compound	space group	case	method	remark	result
tungsten tantalum silicide WTaSi	Ima2, orthorhombic	-	DFT (PBEsol)	-	electron-phonon coupling strength λ 0.761; electron mean free path at room temperature 2.690 nm
magnesium molybdenum oxide Mg4Mo3O13	P-43m, cubic	ISPIN = 1	DFT (PBE)	-	ρ 1.61 g/cm^3; energy of cohesion 5.54 eV per atom
Eu1 F1 Sb1 Zn1	P4/nmm, tetragonal	-	r²SCAN+rVV10	-	ρ 7.15 g/cm^3; energy above the lowest-energy combination of other phases -6 meV per atom; energy of cohesion 3.88 eV per atom
ordered YCI0.5Br0.5	Cm, monoclinic	-	DFT-LDA	-	D(E) averaged from about 0.2 eV below to about 0.2 eV above E_F 0.282 states/eV per atom
yttrium cadmium germanide YCdGe	P6_3/mmc, hexagonal	-	DFT (PBEsol)	without LO-TO splitting	highest-frequency Γ mode without LO–TO splitting 210 cm-1
Ba3In2O5Se	P4/mmm	-	r2SCAN meta-GGA	-	cell volume per atom 19.0 Å³/atom
GaAlBAs3	P3m1	+3% biaxial strain in the (11-20) plane	DFT (PBEsol)	-	wavenumber of the lowest-lying optical phonon at the Brillouin zone centre (negative if imaginary) 62.22 cm-1
terbium nickel germanide TbNi2Ge2	P4/nmm, tetragonal	-	a learned potential, quasi-harmonic to first order, on a structure that the potential relaxed and DFT didn't	-	average linear thermal expansion coefficient at room temperature (machine-learning potential) 11.6 ×10⁻⁶ K⁻¹; average coefficient of linear thermal expansion between 300 and 1000 K from a machine-learned interatomic potential 12.2 ×10⁻⁶ K⁻¹; average Grüneisen parameter at room temperature from a machine-learning potential 1.84; MLIP-predicted isochoric thermal pressure coefficient at room temperature 4.56 MPa/K; linear thermal expansion coefficient along the a axis at room temperature from a machine-learning potential 17.3 ×10⁻⁶ K⁻¹; linear thermal expansion coefficient along the b axis at room temperature from a machine-learned potential 17.3 ×10⁻⁶ K⁻¹